{"compound": "Al₄CuLa", "space_group": "No. 63", "method": "r²SCAN", "mean Bader atomic volume of lanthanum [Å³]": 22.2, "mean Bader atomic volume of copper [Å³]": 25.3, "mean Bader atomic volume of aluminum [Å³]": 16.2}